Sn2S3Se [Pm] by rVV10 => unit-cell volume 146.8 Å³, number of formula units Z 1
Ta5NbC6 [C2/m] by PET-OMAD-S (machine-learned potential) => unit cell volume (24 atoms) 263.0 Å³, volume per atom 10.96 Å³
La2EuMg3 [P-3m1] by r2SCAN meta-GGA => unit cell volume 191.6 Å³, number of formula units Z 1
AuInSn [Pmn21] by r2SCAN+SOC => unit-cell volume 147.3 Å³, number of formula units Z 2
CdZnO2 [Pmc21] by GGA-PBE => volume of the unit cell 116.5 Å³, number of formula units Z 2
Fe21Ti9O40 [P1] by r2SCAN+U => unit-cell volume (Z = 1) 781.2 Å³
NpNi2Si2 [I4/mmm] by DFT-LDA (remark: not the ground state) => cell volume 140.4 Å³, number of atoms in the cell 10
La3Ni3Sb4 [I-43d] by r2SCAN meta-GGA => unit cell volume (40 atoms) 932.4 Å³